Calculated properties

- Hf2TaWC4 in Pmmn, orthorhombic: GGA-PBEsol unit cell volume 180.2 Å³, number of atoms in the cell 16
- CaCu2Te2 in P-3m1: r²SCAN cell volume 119.4 Å³, number of formula units Z 1
- rock-salt LiCl in Fm-3m, cubic: LDA cell volume 124.5 Å³, number of formula units Z 4, volume per atom 15.56 Å³
- CoRu2Si6 in Immm, orthorhombic: GGA-PBEsol volume of the conventional unit cell 247.9 Å³, number of atoms in the cell 18